DFT results

[r2SCAN] HfCaO₃ [R3̄c]: electron mass (in the ab plane) = 0.69 m_e, electron mass (along c) = 0.77 m_e
[r2SCAN] Si(111)/TiN(111) heterointerface with Al atoms occupying Si sites, 1.95×10¹⁴ per cm² (remark: the reference site may not be converged; a lone dopant may differ; an idealized interface; this method failed its lab check): segregation energy (from the interior of Si) = -1.20 eV
[r2SCAN] AlZn₂Mg₄ [R3̄m]: field gradient Vzz (Al) = 0.06 ×10²¹ V/m², field gradient's asymmetry (Al) = 0.00, quadrupole coupling size (Al) = 0.211 MHz, highest NQR line (Al) = 0.063 MHz
[r2SCAN+D3(BJ)] Zn₂Ba₂O₂SeTe [P3m1]: lowest optical phonon at the zone centre (negative if imaginary) = 44.92 cm⁻¹, mean electronic relative permittivity = 5.274, long-wavelength refractive index (mean over directions) = 2.296
[r2SCAN] Cu2InSn [Amm2]: formation energy = 0.05 eV/atom
[r2SCAN+rVV10] PdSb₇Te₁₆F₄₈ [P1]: volume = 17.8 Å³/atom
[r2SCAN+rVV10] cinnabar-type HgSe(101̄0): surface ionization energy = 5.68 eV [experiment: HgSe (F-43m): surface ionisation energy = 5.8 eV (photoelectric threshold)]
[r2SCAN] IrMg₂Y [Cmcm]: resistivity times mean free path along worst axis = 23.0 ×10⁻¹⁶ Ω m²
[PET-OMAD-S (machine-learned potential)] InYN₂ [I4₁/amd] (remark: without LO-TO splitting): highest zone-center phonon = 499 cm-1
[r2SCAN and HSE06] AlCuF₆ [R3̄]: static dielectric constant = 6.1
[MS-PBEl] Zn₄AuHf [P6/mmm], neutral gold monovacancy, 36-atom cell: density of states within about 0.4 eV of the Fermi level = 0.362 states/eV per atom
[PBEsol] SnRaLiNaSe₄ [I4̄]: onset of strong absorption (10 per μm) = 2.463 eV, reflectance at 589 nm = 26.43 %, refractive index at 589 nm = 3.111, extinction coefficient at 589 nm = 0.124, refractive index at 193 nm = 1.698, extinction coefficient at 193 nm = 2.007
[r2SCAN] Al₂Sc₆Ba₇O₁₉ [P6₃/mmc]: field gradient Vzz (Al) = 0.049 ×10²¹ V/m², field gradient's asymmetry (Al) = 0.00, quadrupole coupling size (Al) = 0.174 MHz, highest NQR line (Al) = 0.052 MHz
[r2SCAN] MgMn2Pd9 [P4/mmm]: bulk modulus = 154 GPa
[PBEsol] ZnCa₂Te₃ [P3̄m1]: bulk modulus = 46 GPa
[r2SCAN+U] ScVP₂O₈ [C2/m]: energy above hull = 31 meV/atom, density = 3.51 g/cm³